Computed values

r2SCAN+rVV10 predicts that Cs₂PaSe₃ [Cmcm, orthorhombic] has a unit cell volume of 980.6 Å³, a number of atoms in the cell of 24 and a volume per atom of 40.86 Å³. r2SCAN+rVV10 predicts that NiO₂ [Pnma, orthorhombic] has a unit cell volume of 219.8 Å³, a number of formula units Z of 8 and a volume per atom of 9.160 Å³. DFT (r2SCAN) predicts that Mg₂MnPd₆ [P4₂/mnm, tetragonal] has a unit cell volume (18 atoms) of 272.7 Å³. DFT (r2SCAN) predicts that KLi₂Gd₂As₃ [R3̄m, rhombohedral] has a unit cell volume (hexagonal axes, Z = 3) of 568.8 Å³. DFT (r2SCAN) predicts that ScTi₃Ni₃Pt₉ [P4/mmm, tetragonal] has a unit cell volume of 230.2 Å³ and a number of atoms in the cell of 16. DFT (r2SCAN) gives Ba₂Cu [C2/m, monoclinic] a unit cell volume (Z = 2) of 242.5 Å³. DFT (r2SCAN) gives In2TeS4 [I4/m] a unit cell volume (14 atoms) of 374.2 Å³ and a volume per atom of 26.73 Å³. r2SCAN+rVV10 gives CuMnIn4Se8 [R3m] a unit cell volume (hexagonal axes, Z = 3) of 1023 Å³. PBE+U predicts that CaLaVO₄ [Aem2, orthorhombic] has a unit cell volume of 378.3 Å³, a number of atoms in the cell of 28 and a volume per atom of 13.51 Å³. hybrid DFT (HSE06) predicts that BaRhGa [P4/nmm, tetragonal] has a unit cell volume (Z = 2) of 166.4 Å³. r2SCAN+D3 gives SrB₄O₇ [Pmn2₁, orthorhombic] a unit cell volume (24 atoms) of 199.4 Å³. DFT (PBEsol) gives GaAlSb₂ [P3m1, trigonal] a unit cell volume of 115.8 Å³ and a number of formula units Z of 1. PET-OMATPES (a learned potential that was trained on r2SCAN), at its own relaxed structure and not DFT's gives AuCu3-type LaPd₃ a unit cell volume of 74.24 Å³, a number of atoms in the cell of 4 and a volume per atom of 18.56 Å³. DFT (PBE) gives BaCaZr2O6 [Imm2] a unit cell volume of 284.6 Å³ and a number of atoms in the cell of 20. DFT (r2SCAN) predicts that Rb4PaF10 [C2/m] has a unit cell volume (Z = 2) of 599.1 Å³. DFT (r2SCAN) predicts that BaZnGe [P63/mmc] has a unit cell volume (6 atoms) of 165.7 Å³. DFT (LDA) gives YNbO₄ [P4̄m2, tetragonal] a unit cell volume of 65.82 Å³ and a number of formula units Z of 1. PET-MAD-S 1.6 (machine-learned potential) gives NaCaLaH₆ [P3, trigonal] a unit cell volume (Z = 1) of 114.6 Å³. PET-OMat-S (machine-learned potential) predicts that Y2CoNi4Si3 [P-4m2] has a unit cell volume (10 atoms) of 147.8 Å³. DFT (r2SCAN) predicts that HfZrO₂Se₂ [P2₁, monoclinic] has a unit cell volume of 197.8 Å³ and a number of formula units Z of 2. SevenNet-0 (machine-learned potential) predicts that FeCo3PdNi3 [P-4m2] has a unit cell volume of 91.50 Å³, a number of atoms in the cell of 8 and a volume per atom of 11.44 Å³. r2SCAN+rVV10 gives elpasolite Cs₂KYF₆ a unit cell volume (40 atoms) of 820.4 Å³. r2SCAN+rVV10 gives Tl2Ag2NpSe4 [C2/m] a unit cell volume of 470.9 Å³ and a number of formula units Z of 2. optPBE-vdW predicts that Ni₄NbV₃ [I4/mmm, tetragonal] has a unit cell volume of 201.9 Å³, a number of atoms in the cell of 16 and a volume per atom of 12.62 Å³.